Computed values

1. Li2HgSnF8 (Cmmm): r²SCAN hole mass (along b) 1.2 m_e, hole mass (along c) 3.5 m_e
2. B$_{2}$LaNi$_{8}$Zr (P6/mmm, hexagonal): r²SCAN mean Bader charge (La) 1.39 e, mean Bader charge (Zr) 1.72 e, mean Bader charge (Ni) -0.31 e, mean Bader charge (B) -0.30 e
3. Br$_{2}$IIn (C2/m, monoclinic): r²SCAN+rVV10 electron mass within layers 1.4 m_e, electron density of states mass 2.5 m_e, effective density of conduction states at 300 K 9.7e+19 per cm³, distance to the next conduction band 0.50 eV, hole mass 1.2 m_e, hole mass within layers 1.6 m_e
4. Mg$_{2}$ZnZr$_{2}$ (I4/mmm, tetragonal): PET-MAD-S 1.6 (machine-learned potential) (remark: without LO-TO splitting) top optical phonon 258 cm⁻¹
5. Ca$_{3}$Ge$_{4}$Rh$_{4}$ (I$\bar{4}$3m, cubic): r²SCAN absorption of a small sphere in water (400 to 700 nm) 20 μm²/μm³, absorption of a small sphere in water (700 to 1350 nm) 8.2 μm²/μm³
6. cesium auride (Fm$\bar{3}$m, cubic): LC-ωPBE (remark: without LO-TO splitting) top optical phonon 48 cm⁻¹
7. amorphous Y$_{2}$O$_{3}$, Sc on the Y site, mean across sites: HSE06 (remark: this method missed its lab check; a learned potential made the glass; only 3 of 6 sites gave a value) vertical level above valence band (charge +1 to 0) 2.46 eV, vertical level below conduction band (charge +1 to 0) 2.78 eV
8. α-silver antimony sulfide (C2/c, monoclinic): r²SCAN shear modulus 11 GPa, Young's modulus 29 GPa
9. CrMn2Ir (P4/mmm): r²SCAN wavelength (dip in reflectance) 480 nm, reflectance (dip in reflectance) 48 %
10. C$_{7}$H$_{12}$O$_{10}$SZn (Cc, monoclinic): r²SCAN+rVV10 quadrupole coupling size (S) 5.05 MHz, highest NQR line (S) 2.53 MHz
11. AgMgRbS$_{2}$ (Cmme, orthorhombic): r²SCAN+rVV10 hole mass (along a) 0.33 m_e, hole mass (along c) 1.1 m_e, hole mass (along b) 5.1 m_e
12. CsKTe (F$\bar{4}$3m, cubic): PBEsol energy of formation -0.98 eV per atom
13. Ca2NiRh3Sb4 (P-4m2): r²SCAN interband ε2 (3 eV) 6.5, interband ε2 (5 eV) 8.2
14. Cs$_{4}$F$_{6}$Rb (R$\bar{3}$c, rhombohedral): HSE06 sizes of the largest moments within atomic spheres (F) 0.16 μB
15. amorphous NiTaWP (atomic ratio Ni:Ta:W:P = 55:17:5:23): r²SCAN (remark: a learned potential made the glass) density 10.624 g/cm³, mean coordination 11.583, mean bond length 2.563 Å, formation energy -0.367 eV/atom
16. AsSb$_{5}$Sc$_{6}$ (C2/m, monoclinic): r²SCAN energy of formation -1.18 eV per atom